DFT results

Formula & Space group & System & Method & Remark & Result \\
\hline
Cr2AuSe4 & Fd-3m, no. 227 & moments aligned in the same direction & DFT (LDA) & - & max. atomic spin moment ms 2.595 Bohr magnetons \\
Ga4B2As3Sb3 & P3m1, no. 156 & +1.5% biaxial strain parallel to (0001), zero out-of-plane strain & MACE-MPA-0 (machine-learned potential) & - & minimum optical phonon frequency ω_min at the Γ point (imaginary modes negative) 29.19 1/cm \\
Ca2Al2S5 & P-3m1 & on the lattice of Ca2Al2Se5 & rev-vdW-DF2 & - & hole eff. mass (directional harmonic avg.) 0.811 m_e; elastic stiffness constant C11 61.00 GPa; elastic stiffness constant C12 15.79 GPa; elastic stiffness constant C13 -4.57 GPa; elastic stiffness constant C33 -10.69 GPa \\
potassium metaphosphate & P2_1/c, no. 14 & S-on-O substitution, reduced coordinates (0.27, 0.55, 0.03), position 4e & hybrid DFT (HSE06) & - & trap level Et − Ev (0/2+) 1.46 eV; trap depth Ec − Et (0/2+) 5.58 eV \\
CdCrF6 & R-3 & - & DFT-PBEsol & - & minimum optical phonon frequency ω_min at the Γ point (imaginary modes negative) 101.7 1/cm \\
In3Al3P2Sb4 & P1 & neutral P vacancy (next to 2 Al and 2 In), 24-atom cell, from the pure elements & r2SCAN+D3(BJ)-ATM & doubtful & formation energy E_f 2.69 eV \\
Ba2Nb5O9 & P4/mmm, no. 123 & Cs-on-Ba substitution, substituted fraction x = 1/4 & optB88-vdW & doubtful: it includes the strain energy of another functional's geometry & substitutional energy 2.41 eV \\
ordered SrSe0.8S0.2 & I4/mmm, no. 139 & holes & HSE06 with spin–orbit coupling & - & maximum power factor per unit relaxation time (PF/τ) at room temperature 5.2 ×10¹⁰ W/(m K² s); maximum power factor per unit relaxation time (PF/τ) at 600 K 13 ×10¹⁰ W/(m K² s); maximum power factor per unit relaxation time (PF/τ) at 900 K 25 ×10¹⁰ W/(m K² s) \\
HfGaSi & Cmcm, no. 63 & - & DFT (r2SCAN) & - & Vzz at the Hf nucleus -2.29 ×10²¹ V/m²; EFG asymmetry (Hf) 0.99; Hf NQCC (absolute value) 187 MHz; Hf NQR frequency ν_NQR (highest line) 35.8 MHz; Vzz at the Ga nucleus -3.20 ×10²¹ V/m²; EFG asymmetry (Ga) 0.34 \\
MgSn2F6 & P21/c & (011) surface, ending in Sn over F & DFT (r2SCAN) & - & filled surface-state level above Ev 0.65 eV; unoccupied surface-state depth (Ec − Ess) 0.10 eV; average surface stress (fxx + fyy)/2 (positive in tension) 0.6 N/m \\
YMgGa2 & P4/mmm, no. 123 & - & DFT (r2SCAN) & - & R at λ = 450 nm 67 %; R at λ = 550 nm 69 %; R at λ = 633 nm 68 %; R at λ = 650 nm 67 % \\
RbK2AlF6 & P21/c & - & DFT (r2SCAN) & - & Vzz at the Rb nucleus -2.91 ×10²¹ V/m²; EFG asymmetry (Rb) 0.72; Rb NQCC (absolute value) 9.39 MHz; Rb NQR frequency ν_NQR (highest line) 5.08 MHz; Vzz at the K nucleus -1.41 ×10²¹ V/m²; EFG asymmetry (K) 0.80 \\
(100) La2Rh2Bi surface & P4/mbm, no. 127 & 3.8 Å slab & HLE17 & doubtful & near-Fermi-level density of states (DOS, window half-width ≈ 0.2 eV) 0.778 states/eV per atom \\
Mn3PtS8 & R-3m, no. 166 & - & r2SCAN+rVV10 & - & maximum local spin magnetic moment μ_spin within a sphere 2.98 Bohr magnetons \\
GaAl3N3As & Pm, no. 6 & - & DFT (r2SCAN) & - & minimum first-shell coordination distance d_min of N 1.858 Å; distance from nitrogen to the furthest atom in its first coordination sphere 2.158 Å \\
Pd2Pt3Ni2 & I4mm & - & hybrid DFT (HSE06) & doubtful: it includes the strain energy of another functional's geometry & ΔHf -0.10 eV atom⁻¹ \\